DFT results

Task: estimate the PET-OMat-S (machine-learned potential) result for ScAlSi in I4/mmm.
Answer: unit cell volume (12 atoms) 209.2 Å³

Q: What does revPBE+D3 give for 1T-TiSe2 in P-3m1, No. 164?
A: The cell volume V is 59.13 Å³ and the number of formula units Z is 1.